hybrid DFT (HSE06) run on GaCdAgSe3 (space group C222_1) finished: calculated min. direct gap = 1.35 eV
DFT (r2SCAN) run on SrCu4Ag (space group Cmmm) finished: mass density = 7.41 g cm⁻³, energy relative to the most stable decomposition products = 33 meV per atom, atomisation energy per atom = 3.44 eV atom⁻¹, DOS at the Fermi level = 0.41 per eV per atom
a fit to the RPA's screening (on r²SCAN's bands) run on Ruddlesden-Popper Ba2PbO4 (space group I4/mmm) finished: inverse range of the dielectric screening = 1.34 Å⁻¹
GW (G0W0 from PBEsol) run on NbSe2Br2 (space group C2/m) finished: calculated Eg = 1.23 eV
DFT (PBEsol) run on H-phase Ti2CS finished: ρ(300 K) for 8 nm × 8 nm wire = 42.0 μΩ·cm, density × phonon-limited electrical resistivity at room temperature = 69.2 μΩ cm g/cm³
r²SCAN+rVV10 run on IrLa3I3 (space group I4_132) finished: average volume per atom = 35.4 Å^3/atom
r²SCAN+rVV10 run on KHf3Te6 (space group R-3), no spin finished: average volume per atom = 35.8 Å^3/atom
DFT (r2SCAN) run on ScMgZr (space group P4mm) finished: mass density = 3.80 g cm⁻³, atomisation energy per atom = 3.81 eV atom⁻¹, DOS at the Fermi level = 0.90 per eV per atom
DFT (r2SCAN) run on TiAsSe (space group Immm) finished: mass density = 6.19 g cm⁻³, energy relative to the most stable decomposition products = 21 meV per atom, atomisation energy per atom = 4.34 eV atom⁻¹, DOS at the Fermi level = 0.16 per eV per atom
TASK run on half-Heusler NiTiSi finished: harmonic mean of the directional hole effective masses = 0.923 m_e
hybrid DFT (HSE06) run on RaBaPo2 (space group R-3m) finished: calculated min. direct gap = 2.36 eV
r²SCAN+rVV10 run on CoWB (space group Pnma) finished: mass density = 14.00 g cm⁻³, energy relative to the most stable decomposition products = -20 meV per atom, atomisation energy per atom = 6.95 eV atom⁻¹, DOS at the Fermi level = 0.20 per eV per atom; vs experiment: density = 13.69 g/cm³
DFT (PBE) run on LaGdCu7 (space group Cmc21) finished: formation energy = -0.16 eV atom⁻¹
DFT (PBE) run on NiAs-type vanadium phosphide (space group P6_3/mmc) (remark: doubtful) finished: mean magnitude of the group velocity on the Fermi surface = 2.298 10⁵ m/s
DFT (r2SCAN) run on NaHgPO4 (space group Cmcm) finished: mass density = 5.84 g cm⁻³, energy relative to the most stable decomposition products = 37 meV per atom, atomisation energy per atom = 4.18 eV atom⁻¹
DFT (r2SCAN) run on RhThSb (space group P6_3mc) finished: mass density = 10.62 g cm⁻³, energy relative to the most stable decomposition products = 86 meV per atom, atomisation energy per atom = 5.71 eV atom⁻¹, DOS at the Fermi level = 0.18 per eV per atom
DFT (PBEsol) run on Al2Mo (space group I4/mmm) finished: average volume per atom = 15.1 Å^3/atom
r²SCAN+U run on Mn4NI5 (space group I-4) finished: net magnetization = 0.00 μ_B/atom
r²SCAN with spin-orbit coupling run on SnHgSr2 (space group Cmcm) finished: signed inversion gap at the r2SCAN level (positive if normal, negative if inverted) = -0.61 eV
r²SCAN+rVV10 run on AlAgSiTe4 (space group I-4) finished: mass density = 5.26 g cm⁻³, energy relative to the most stable decomposition products = -7 meV per atom, atomisation energy per atom = 3.38 eV atom⁻¹
r²SCAN+rVV10 run on ThIr3 (space group R-3m) finished: average volume per atom = 18.1 Å^3/atom
r²SCAN+rVV10 run on IrBa2 (space group Fm-3m) finished: mass density = 7.68 g cm⁻³, atomisation energy per atom = 4.19 eV atom⁻¹, DOS at the Fermi level = 0.75 per eV per atom
GW (G0W0 from PBE) run on antifluorite sodium selenide (space group Fm-3m), +1% isotropic strain within the (111) plane finished: calculated smallest valence-to-conduction band gap at the same k-point = 3.477 eV
r²SCAN+rVV10 run on Li2KAs (space group Pmmn) finished: average volume per atom = 22.9 Å^3/atom